DFT results

1. CoAgCu2 [P4/mmm]: PET-OMat-S (machine-learned potential) cell volume V (4 atoms) 52.53 Å³
2. NbRh2Zn [Fm-3m, #225]: rMS-RPBEl cell volume V (Z = 4) 234.3 Å³
3. Mg4Zr [C2/m]: r²SCAN cell volume V (20 atoms) 450.4 Å³
4. Ca2MoWO8 [I-4, #82]: PET-OMat-S+D3(BJ) (machine-learned potential) cell volume V (24 atoms) 314.5 Å³
5. Ba2TiTaO6 [Fm-3m, #225]: GGA-PBEsol cell volume V 522.7 Å³, number of atoms in the cell 40
6. BiPb2NbO6 [P4/mmm]: r²SCAN cell volume V 152.1 Å³, number of atoms in the cell 10, volume per atom 15.21 Å³
7. Ir2CuZn [P4mm, #99]: GGA-PBEsol cell volume V 53.26 Å³, number of atoms in the cell 4
8. Cu2HgSnTe2S2 [C2]: r²SCAN+rVV10 cell volume V (Z = 2) 401.4 Å³, volume per atom 25.09 Å³
9. Li6InSn [P-6m2, #187]: GGA-PBEsol cell volume V (Z = 1) 145.0 Å³
10. Ba2In3Ga4Ge [P-4m2, #115]: r²SCAN cell volume V 256.0 Å³, number of formula units Z 1, volume per atom 25.60 Å³
11. Si7Ge [P-43m]: PET-OMAD-S (machine-learned potential) cell volume V 162.5 Å³, number of formula units Z 1
12. Mg2RuCd [Fm-3m, #225]: r²SCAN+rVV10 cell volume V (16 atoms) 267.5 Å³
13. CsAu [Pnma, #62]: r²SCAN+rVV10 cell volume V 305.0 Å³, number of formula units Z 4, volume per atom 38.13 Å³
14. stannite CuZn2InSe4: r²SCAN+rVV10 cell volume V 373.0 Å³, number of atoms in the cell 16
15. Pb7SCl12 [R-3, #148]: r²SCAN+rVV10 cell volume V (hexagonal axes) 1987 Å³, number of atoms in the cell 60
16. Ga7AlN8 [Cm]: MACE-MPA-0+D3(BJ) (machine-learned potential) cell volume V 361.6 Å³, number of formula units Z 2
17. In3GaAl2P6 [Cm, #8]: r²SCAN cell volume V 549.5 Å³, number of formula units Z 2
18. SiSSe [Cmmm]: SevenNet-l3i5+D3(BJ) (machine-learned potential) (remark: doubtful: it relaxed to a cell whose proportions differ from the given one's by over 8%) cell volume V 299.5 Å³, number of formula units Z 4, volume per atom 24.96 Å³
19. Hf2V3Pt [R-3m]: r²SCAN cell volume V (hexagonal axes, 18 atoms) 292.7 Å³
20. Cd [R-3m, #166]: GGA-PBE cell volume V (hexagonal axes, 3 atoms) 70.92 Å³
21. TaVS2 [R-3m, #166]: GGA-PBEsol cell volume V (hexagonal axes) 171.1 Å³, number of atoms in the cell 12
22. Y2Pt2In [P4/mbm]: HSE cell volume V 219.8 Å³, number of formula units Z 2, volume per atom 21.98 Å³
23. Li7Al [Im-3m]: GGA-PBE cell volume V (Z = 2) 287.2 Å³
24. ZnGa2SnN4 [I-4, #82]: r²SCAN cell volume V 197.8 Å³, number of formula units Z 2, volume per atom 12.36 Å³